DFT results

With r2SCAN with HSE06 band edges, we obtain for an O interstitial (O(i)) in AgAuO2 (silver gold oxide) (P21/c, #14) (chemical potentials set by the host's decomposition products) (remark: further charges may be stable) a formation energy at the VBM for charge state 0 of 1.79 eV, a formation energy at the VBM for charge state -1 of 3.63 eV and a formation energy at the VBM for charge state -2 of 5.84 eV.
With r2SCAN+rVV10 with HSE06 band edges, we obtain for In on Cd's site in CsErCdTe3 (Cmcm) (in the growth that favours it most) a formation energy at the VBM for charge state +1 of -0.73 eV and a formation energy at the VBM for charge state -1 of 2.57 eV.
With r2SCAN with HSE06 band edges, we obtain for a Ti-on-Ta substitution (TiTa) in M'-lutetium tantalate (at the allowed chemical potentials that minimize its formation energy) a formation energy at the VBM for charge state +1 of 0.80 eV, a formation energy at the VBM for charge state 0 of 1.54 eV, a formation energy at the VBM for charge state -1 of 2.71 eV and a formation energy at the VBM for charge state -2 of 8.03 eV.
With r2SCAN with HSE06 band edges, we obtain for a Ce-on-Sr substitution (CeSr) in tetragonal STO (at the allowed chemical potentials that minimize its formation energy) (remark: further charges may be stable; By its imaginary polar vibration the perfect crystal would distort at 0 K, and these numbers are for the undistorted form) a formation energy at the VBM for charge state +2 of -5.42 eV and a formation energy at the VBM for charge state +1 of -3.44 eV.
Calculations on a Se-site vacancy (VSe) in RhSbSe (P213, #198) (at the allowed chemical potentials that minimize its formation energy) with r2SCAN with HSE06 band edges yield a formation energy at the VBM for charge state +2 of 1.64 eV, a formation energy at the VBM for charge state +1 of 1.97 eV and a formation energy at the VBM for charge state 0 of 2.38 eV.
With r2SCAN+rVV10 with HSE06 band edges, we obtain for an As-site vacancy (VAs) in Ca5Sn2As6 (calcium tin arsenide) (Pbam, #55) (Wyckoff site 4h, x = 0.07, y = 0.39, z = 0.5, growth conditions giving the lowest defect formation energy) (remark: further charges may be stable) a formation energy at the VBM for charge state +1 of -0.08 eV and a formation energy at the VBM for charge state 0 of 0.71 eV.
With r2SCAN with HSE06 band edges, we obtain for an O interstitial (O(i)) in Sr5Ga6O14 (strontium gallium oxide) (P21/c, #14) (at the allowed chemical potentials that minimize its formation energy) a formation energy at the VBM for charge state +2 of 1.22 eV, a formation energy at the VBM for charge state +1 of 1.08 eV, a formation energy at the VBM for charge state 0 of 2.02 eV, a formation energy at the VBM for charge state -1 of 4.93 eV and a formation energy at the VBM for charge state -2 of 7.33 eV.
Calculations on a Pr-on-Ga substitution (PrGa) in Ga3AlSb4 (gallium aluminum antimonide) (P-43m, #215) (at the allowed chemical potentials that minimize its formation energy) with r2SCAN+rVV10 with HSE06 band edges yield a formation energy at the VBM for charge state +1 of 2.87 eV, a formation energy at the VBM for charge state 0 of 2.56 eV, a formation energy at the VBM for charge state -1 of 3.91 eV and a formation energy at the VBM for charge state -2 of 5.06 eV.